Computed values

According to HSEsol, defect chalcopyrite CdGa2Se4 (I-4) has a volume of the conventional unit cell of 353.2 Å³, a number of atoms in the cell of 14 and a volume per atom of 25.23 Å³. At the DFT-HSE06 level, CaTiF6 (Fm-3m, No. 225) shows a unit cell volume (Z = 4) of 562.6 Å³. At the PET-MAD-S 1.6 (machine-learned potential) level, RbBF4 (P4/mbm, No. 127) shows a volume of the conventional unit cell (12 atoms) of 141.7 Å³ and a volume per atom of 11.80 Å³. According to DFT-r2SCAN, VPd4Au (Pmmm, No. 47) has a unit cell volume of 90.54 Å³ and a number of formula units Z of 1.